Simulation summary

Task: estimate the DFT-r2SCAN result for Ca₂Pd₃In [R3̄m, no. 166].
Answer: optical dielectric constant (real part, 633 nm) -11 and imaginary relative permittivity (2nk) at 633 nm 11

Q: What does DFT-r2SCAN give for Y2Cu5Zn12 [R-3m]?
A: The optical dielectric constant (real part, 633 nm) is -11 and the imaginary relative permittivity (2nk) at 633 nm is 10.

Q: What does DFT-r2SCAN give for Ba₂Pd₃Sn [R3̄m, no. 166]?
A: The optical dielectric constant (real part, 633 nm) is 0.14 and the imaginary relative permittivity (2nk) at 633 nm is 11.

Q: What does DFT-r2SCAN give for ZrRh₂ [P6₃/mmc, no. 194]?
A: The optical dielectric constant (real part, 633 nm) is 15 and the imaginary relative permittivity (2nk) at 633 nm is 34.

Q: What does DFT-r2SCAN give for HfCo₂Ir [P4/mmm, no. 123]?
A: The optical dielectric constant (real part, 633 nm) is 17 and the imaginary relative permittivity (2nk) at 633 nm is 30.

Task: estimate the r2SCAN+rVV10 result for MgIn₅Se₈ [F4̄3m, no. 216].
Answer: optical dielectric constant (real part, 633 nm) 6.9 and imaginary relative permittivity (2nk) at 633 nm 0.17

Task: estimate the r2SCAN+rVV10 result for Y₈P₃Te₄S [R3̄m, no. 166].
Answer: optical dielectric constant (real part, 633 nm) 4.0 and imaginary relative permittivity (2nk) at 633 nm 9.0

Task: estimate the DFT-r2SCAN result for Ca₃In₂Ga [P3̄m1, no. 164].
Answer: optical dielectric constant (real part, 633 nm) -12 and imaginary relative permittivity (2nk) at 633 nm 11

Task: estimate the r2SCAN+rVV10 result for La₈Bi₄SbTe₃ [R3̄m, no. 166].
Answer: optical dielectric constant (real part, 633 nm) 10 and imaginary relative permittivity (2nk) at 633 nm 7.5

Task: estimate the r2SCAN+rVV10 result for Ca3BiTe4 [I4/mmm].
Answer: optical dielectric constant (real part, 633 nm) 3.6 and imaginary relative permittivity (2nk) at 633 nm 0.30

Q: What does DFT-r2SCAN give for Y₃Au₂Si₄ [C2/m, no. 12]?
A: The optical dielectric constant (real part, 633 nm) is 3.8 and the imaginary relative permittivity (2nk) at 633 nm is 18.

Task: estimate the DFT-r2SCAN result for Li₄RhIrGa₂ [P4̄m2, no. 115].
Answer: optical dielectric constant (real part, 633 nm) -10 and imaginary relative permittivity (2nk) at 633 nm 16